DFT results

NaTl3(SeO4)2 in P-3m1 by DFT (r2SCAN) => average net Bader charge per Na atom 0.91 e, average net Bader charge per Tl atom 0.83 e, average net Bader charge per Se atom 2.93 e, average net Bader charge per O atom -1.16 e
A15 Nb₃Ga by DFT (r2SCAN) => average net Bader charge per Nb atom 0.30 e, average net Bader charge per Ga atom -0.89 e
cubic ZrCoZnAl in No. 216 by DFT (r2SCAN) => average net Bader charge per Zr atom 1.33 e, average net Bader charge per Co atom -1.43 e, average net Bader charge per Zn atom -0.85 e, average net Bader charge per Al atom 0.96 e
monoclinic PtAu₃ in No. 12 by DFT (r2SCAN) => average net Bader charge per Pt atom -0.10 e, average net Bader charge per Au atom 0.03 e
monoclinic Ni₄Zn₃Ga₂ in No. 12 by DFT (r2SCAN) => average net Bader charge per Ni atom -0.29 e, average net Bader charge per Zn atom 0.21 e, average net Bader charge per Ga atom 0.27 e
rhombohedral TlBiIn₂I₆ in No. 146 by r²SCAN+rVV10 => average net Bader charge per Tl atom 0.60 e, average net Bader charge per Bi atom 1.20 e, average net Bader charge per In atom 0.66 e, average net Bader charge per I atom -0.52 e
orthorhombic Nb₅Rh₆Sn in No. 65 by DFT (r2SCAN) => average net Bader charge per Nb atom 1.09 e, average net Bader charge per Rh atom -0.96 e, average net Bader charge per Sn atom 0.32 e
monoclinic GeNb₂Se₄ in No. 14 by r²SCAN+rVV10 => average net Bader charge per Ge atom 0.04 e, average net Bader charge per Nb atom 1.36 e, average net Bader charge per Se atom -0.69 e
Ti8PdAu3 in P4/mmm by DFT (r2SCAN) => average net Bader charge per Pd atom -1.47 e, average net Bader charge per Au atom -1.37 e
tetragonal Ca₂Ir₄GeAs₃ in No. 115 by DFT (r2SCAN) => average net Bader charge per Ca atom 1.43 e, average net Bader charge per Ir atom -0.80 e, average net Bader charge per Ge atom 0.44 e, average net Bader charge per As atom -0.03 e
tetragonal SrMgZnSn₂ in No. 119 by DFT (r2SCAN) => average net Bader charge per Sr atom 1.41 e, average net Bader charge per Mg atom 1.50 e, average net Bader charge per Zn atom -0.11 e, average net Bader charge per Sn atom -1.40 e
monoclinic C₁₈H₁₆N₂PtS₂ in No. 9 by r²SCAN+rVV10 => average net Bader charge per N atom -1.27 e, average net Bader charge per H atom 0.05 e, average net Bader charge per Pt atom 0.39 e, average net Bader charge per C atom 0.08 e, average net Bader charge per S atom -0.07 e